Calculated properties

RhCoAl$_2$ in P4/mmm | BEEF-vdW | net moment 0.18 μB per formula unit
ZrCr$_2$N$_3$ in P$\bar{3}$m1 | optB86b-vdW (remark: another spin order may be lower) | net moment 4.92 μB per formula unit
CdZn$_2$Se$_3$ in Cc | r2SCAN+rVV10 | net moment 0.00 μB per formula unit
CrSeBr in P3m1 | PBE | net moment 3.0 μB per formula unit
TlV$_2$Cl$_8$ in P$\bar{1}$ | r²SCAN (remark: the magnetic order is undecided) | net moment 3.00 μB per formula unit
Cd$_4$P$_5$I in I$\bar{4}$ | r²SCAN | net moment 0.00 μB per formula unit
PdFePtNi in Pmmm | r2SCAN+rVV10 | net moment 5.05 μB per formula unit
NiF in Cmmm | r2SCAN+U | net moment 0.00 μB per formula unit